Computed values

At the PET-OMAD-S+D3(BJ) (machine-learned potential) level, Se (P21) (remark: doubtful) shows a unit-cell volume (4 atoms) of 94.17 Å³.